* Cu2BaS4 [P4_2/mnm]: r²SCAN density 4.23 g/cm³, energy above competing phases 184 meV/atom, cohesive energy 3.79 eV/atom
* w-BN [P63mc]: HSE06@PBE computed band gap 6.57 eV [measured: BN (hexagonal, P63/mmc): band gap = 5.97 eV (bulk)]
* OsRbCl6 [R-3]: r2SCANh largest atomic moment 1.69 μB, magnetisation 0.00 T, lead of parallel spins over the best other order -18 meV per magnetic atom
* Al3MgCa2 [R-3m]: r²SCAN share of sunlight that a flat surface absorbs 33 %, plasmonic quality −ε1/ε2 at 250 nm 1.12, reflectance at 250 nm 61 %, transmittance of daylight through a film 10 nm thick 28 %
* Al2RhTi [P4/mmm], fixed TiAgAl2 cell: PW91 density of states within about 0.2 eV of the Fermi level 0.866 states/eV per atom, mean Fermi velocity 3.172 10⁵ m/s
* BAl2As3 [P3m1]: PBEsol elastic constant C33 193.1 GPa, elastic constant C44 40.09 GPa, Poisson's ratio (Hill average) 0.260, Vickers hardness (empirical estimate) 7.083 GPa, longitudinal speed of sound in a polycrystal 5.985 km/s, transverse speed of sound in a polycrystal 3.407 km/s
* Mn8Al3B6 [Cmmm]: r²SCAN (remark: the magnetic order is undecided) net moment 0.00 μB per atom
* YAuGe [P63mc]: r2SCAN+D3(BJ)-ATM+SOC (remark: doubtful) density of states within about 0.2 eV of the Fermi level 0.126 states/eV per atom
* rock-salt LaS [Fm-3m], +3% biaxial strain in the (001) plane: r²SCAN density of states within about 0.2 eV of the Fermi level 0.603 states/eV per atom, mean Fermi velocity 6.672 10⁵ m/s, Drude plasma energy (mean over directions) 5.540 eV, Drude plasma energy (in the basal plane) 5.411 eV, Drude plasma energy (along c) 5.790 eV, resistivity times mean free path, ρλ (mean over directions) 11.96 10⁻¹⁶ Ω m²
* ordered Mg2.5Cd0.5Bi2 [P3m1]: r²SCAN density 6.33 g/cm³, energy above competing phases 13 meV/atom, cohesive energy 2.13 eV/atom, states at Fermi level 0.03 per eV per atom
* SnKCl3 [R3c]: r2SCAN+rVV10 static permittivity 9.8
* MgB2F8 [P-3m1]: r2SCAN+rVV10 exfoliation energy 13.0 meV/Å²